Simulation summary

| Compound | Symmetry | Case | Functional | Remark | Result |
|---|---|---|---|---|---|
| orthorhombic FrCoAmSe3 | Cmcm | - | r2SCAN+rVV10 | - | EFG tensor eigenvalue V_zz for Fr 14.4 ×10²¹ V/m²; (V_xx − V_yy)/V_zz at the Fr site 0.90; EFG tensor eigenvalue V_zz for Co 2.38 ×10²¹ V/m²; (V_xx − V_yy)/V_zz at the Co site 0.91; abs(C_Q) for Co 24.2 MHz; highest Co NQR frequency 4.72 MHz |
| Sr2Cu2ZnO2S2 | I4/mmm | (100) surface, 6.0 Å film | DFT-LDA | - | surface electron affinity 3.89 eV |
| wurtzite ZnO | P63mc | Sn on Zn's site next to a vacancy of O | r2SCAN meta-GGA | Sn_Zn–v_O(+4) may not be converged | E(d = 3.23 Å) − E(nearest pair) for q = +4 (lowest found) -0.38 eV; E(d = 3.79 Å) − E(nearest pair) for q = +4 (lowest found) -0.73 eV; E(d = 4.57 Å) − E(nearest pair) for q = +4 (lowest found) -0.72 eV |
| SnO2 | Pnma | - | r2SCAN meta-GGA | - | effective hole mass parallel to b 7.2 m0; effective hole mass parallel to a 7.3 m0; hole eff. mass (c direction) 22 m0 |
| KMgPuBr6 | P-31c | - | r2SCAN+rVV10 | - | μ_Pu 4.80 Bohr magnetons |
| tetragonal Mn2Au3 | I4/mmm | - | optB88-vdW | - | total magnetic moment per atom 1.63 μB/atom |
| cubic strontium nitrate | Pa-3 | - | r2SCAN + SOC | - | spin-splitting energy ΔE (VB) 0.00 meV; VB spin-splitting coefficient α 0.00 eV Å; conduction-band spin splitting 0.00 meV; spin-splitting coefficient α_CB 0.00 eV Å |
| orthorhombic Ca2LaRh2 | Immm | - | r2SCAN meta-GGA | - | Ca 3d partial density of states at the Fermi level per eV per Ca atom 0.27; La 5d partial density of states at the Fermi level per eV per La atom 0.63; La 4f partial density of states at the Fermi level per eV per La atom 0.063; Rh 4d partial density of states at the Fermi level per eV per Rh atom 0.19 |
| cubic BeAl3 | Pm-3m | spin-orbit: if heavy | anisotropic Eliashberg theory in r2SCAN | - | anisotropic Migdal–Eliashberg critical temperature T_c (r²SCAN, SOC-corrected where applicable) 5.2 K |
| AlAs/In0.25Al0.5Ga0.25As0.875P0.125 heterojunction, (001) orientation, at the in-plane lattice constant of AlAs | - | - | HSE06 + SOC | - | conduction band lineup (second layer measured from the first layer) 0.162 eV; valence band lineup (first layer measured from the second layer) -0.328 eV; computed E_g(first layer) 1.992 eV; computed E_g(second layer) 1.826 eV |
| hexagonal WMo2Te4Se2 | P-6m2 | - | r2SCAN+rVV10 | - | ρ 7.81 g/cm³ |
| trigonal Ca2Al2Se5 | P-3m1 | at 600 K | r2SCAN+rVV10 | - | frequency below which phonons contribute 50% of κ_L 60 cm^-1; frequency below which phonons contribute 90% of κ_L 116 cm^-1 |
| orthorhombic Tl2O2ClI | Pmm2 | +1.2% biaxial strain in the (001) plane | PBEsol+D3 | - | computed band gap 0.00 eV |
| monoclinic CaY2Ag2O5 | P2_1/c | - | r2SCAN meta-GGA | - | enthalpy of formation -2.62 eV atom⁻¹ |
| NiPt2 | C2/m | - | r2SCAN meta-GGA | - | plasma energy ħω_p 4.64 eV; Fermi-surface rms average of v_F 3.93 ×10⁵ m/s; bulk resistivity × electron mean free path 10.4 ×10⁻¹⁶ Ω m²; smallest intraband plasma frequency 2.85 eV; largest principal plasma frequency 6.39 eV; ρ_0λ along the best axis 5.99 ×10⁻¹⁶ Ω m² |
| triclinic Ba3Nb2O2(PO4)4 | P-1 | N dopant on an O site (N_O), site 2i at 0.05 0.19 0.22 | r2SCAN with HSE06 band edges | - | E_ZPL (electron capture, initial charge 0) 2.86 eV; Franck-Condon shift d_FC for capture of an electron by a center of charge 0 1.41 eV; avg. phonon energy (e⁻ capture at q = 0) 74 meV; lower bound on the Huang–Rhys factor S for electron capture in charge state 0 19.0; classical NMP barrier (e⁻ capture, initial charge state 0) 0.37 eV; vertical emission energy for radiative electron capture by the 0 state 1.45 eV |
| orthorhombic TiSn3O8 | Immm | vanadium dopant on a Sn site, site 2b at 0 0.5 0.5, in the growth that favours it most | r2SCAN with HSE06 band edges | - | formation energy with the Fermi level at midgap 0.13 eV |
| monoclinic CaY3Mn4O12 | Pm | at 600 K | r2SCAN+U | metallic, and in good metals electrons carry most of the heat; the lattice part leaves out scattering by electrons, so may be too high | κ_L along a in a single 100 nm grain 2.5 W/m-K; intragrain lattice thermal conductivity along b for a grain size of 100 nm 2.8 W/m-K; intragranular κ_lat along the c axis (grain size 100 nm) 2.5 W/m-K |
| orthorhombic ordered MgTe0.75S0.25 | Pmn2_1 | interstitial Mg (Mg_i), in the growth that favours it most | r2SCAN+rVV10 with HSE06 band edges | further charges may be stable | formation energy with the Fermi level at midgap 0.68 eV |
| orthorhombic NiUSe3 | Pnma | - | r2SCAN meta-GGA | - | absolute value of the spin moment μ_S at the U site (SOC included) 1.88 Bohr magnetons; net spin moment with SOC 1.89 μB per formula unit |
| Pmmn CuTe(001) on Cmc21 Bi2SiO5(100) | - | - | r2SCAN+rVV10 with HSE06 band edges | this method failed a lab check: a barrier's change between two metals on one substrate | p-type SBH 1.90 eV |
| hexagonal LuTa7O19 | P-6c2 | - | r2SCAN + SOC | - | r²SCAN bandgap including SOC 3.64 eV |
| orthorhombic Hg3ZnS2Se2 | Cmm2 | - | r2SCAN meta-GGA | doubtful | enthalpy of formation -0.37 eV atom⁻¹ |
| tetragonal Ta2NbRu | P4/mmm | - | r2SCAN meta-GGA | - | g(E_F) 0.40 per eV per atom |